Computed values

B₂MoNi (space group P2₁/m), (010) slab, 12.1 Å film / DFT-PBEsol / vacuum work function: 5.01 eV
Au₃Y (space group Cmcm), (130) slab / DFT-r2SCAN / vacuum work function: 4.16 eV
Pd2In3 (space group P-3m1), (11-20) surface / DFT-r2SCAN / vacuum work function: 4.46 eV
cherepanovite (AsRh), (100) slab, 8.4 Å film / DFT (LDA) / vacuum work function: 5.07 eV